Simulation summary

AgBiOSe (Pca2_1)
functional: DFT (r2SCAN)
n(O 2p) per atom summed over filled states: 4.9
occupied O 2p band center relative to the valence band maximum: -3.90 eV
n(Se 4p) per atom summed over filled states: 4.8
occupied Se 4p band center relative to the valence band maximum: -2.17 eV

SrNi9Zn4 (I4/mcm)
functional: DFT (r2SCAN)
n(Ni 3d) per atom summed over filled states: 9.0
occupied Ni 3d band centre relative to E_F: -1.75 eV
n(Zn 3d) per atom summed over filled states: 10
occupied Zn 3d band centre relative to E_F: -7.24 eV

Cs3Tl3CdCl8 (R-3m)
functional: r2SCAN+rVV10
n(Cs 5p) per atom summed over filled states: 6.0
occupied Cs 5p band center relative to the valence band maximum: -6.80 eV
n(Tl 6s) per atom summed over filled states: 1.9
occupied Tl 6s band center relative to the valence band maximum: -3.03 eV
n(Tl 6p) per atom summed over filled states: 0.7
n(Cd 4d) per atom summed over filled states: 10

LiIn2PaTe4 (P2/m)
functional: r2SCAN+rVV10
n(Te 5s) per atom summed over filled states: 1.7
occupied Te 5s band centre relative to E_F: -11.12 eV
n(Te 5p) per atom summed over filled states: 4.3
occupied Te 5p band centre relative to E_F: -2.69 eV

CaNbO2N (P21/c)
functional: DFT (r2SCAN)
n(Nb 4d) per atom summed over filled states: 2.7
occupied Nb 4d band center relative to the valence band maximum: -4.34 eV
n(O 2p) per atom summed over filled states: 5.0
occupied O 2p band center relative to the valence band maximum: -4.05 eV
n(N 2p) per atom summed over filled states: 4.3
occupied N 2p band center relative to the valence band maximum: -1.83 eV

AgZn4Ga2 (P1)
functional: DFT (r2SCAN)
n(Ga 4p) per atom summed over filled states: 2.8
occupied Ga 4p band centre relative to E_F: -3.59 eV

Mg4Ir2GeSi (P-6m2)
functional: DFT (r2SCAN)
n(Ir 5d) per atom summed over filled states: 8.4
occupied Ir 5d band centre relative to E_F: -2.96 eV
n(Ge 4s) per atom summed over filled states: 1.6
occupied Ge 4s band centre relative to E_F: -9.38 eV
n(Ge 4p) per atom summed over filled states: 3.4
occupied Ge 4p band centre relative to E_F: -3.73 eV

RbNdW2O8 (C2/c)
functional: DFT (r2SCAN)
n(O 2p) per atom summed over filled states: 4.8
occupied O 2p band center relative to the valence band maximum: -1.92 eV